Calculated properties

| compound | space group | theory | mean interband ε2 from 800 to 2500 nm |
|---|---|---|---|
| monoclinic PdRhZr | #8 | r²SCAN | 31 |
| Sr2Ga3Al4Si | P-4m2 | r²SCAN | 19 |
| tetragonal CoFeHfSi2 | #119 | r²SCAN | 28 |
| monoclinic SnLa3O | #12 | r²SCAN+rVV10 | 26 |
| hexagonal Ga6Ti | #194 | r²SCAN | 48 |
| LiPd4HgP | P4/mmm | r²SCAN | 37 |
| Cu2AuZn | P4/mmm | r²SCAN | 18 |
| rhombohedral PtRh2CoLa6 | #146 | r²SCAN | 35 |
| orthorhombic AuBa2As3 | #69 | r²SCAN+rVV10 | 8.9 |
| tetragonal Au5Pt4 | #139 | r²SCAN | 37 |
| hexagonal AlV4C2As | #187 | r²SCAN | 37 |
| RhGe2Te2Se2 | C2/m | r²SCAN+rVV10 | 12 |